Simulation summary

According to r2SCAN+rVV10, Mg2TeSe in R3m (at 300 K) has a force from third-order IFCs as % of that from second-order IFCs at classical thermal displacements of 22, a 4ph percentage of the scattering rate of heat-carrying modes of 16 and a percentage of lattice thermal conductivity from wave-like tunnelling of 1. According to r2SCAN, AuNi7Ag2Ca2 in Pm has a formation energy from the elements of -0.06 eV atom⁻¹. According to r2SCAN, Cu2SrP4 in I4/mmm has an interband contribution to ε_2 at 0.5 eV of 23, an interband contribution to ε_2 at 0.75 eV of 17, an interband contribution to ε_2 at 1 eV of 14, an interband contribution to ε_2 at 1.25 eV of 12, an interband contribution to ε_2 at 1.5 eV of 10 and an interband contribution to ε_2 at 2 eV of 6.7. According to r2SCANh, LaRbS2 in P63/mmc (on the lattice of RbYbS2) has a calculated E_g^dir of 3.095 eV.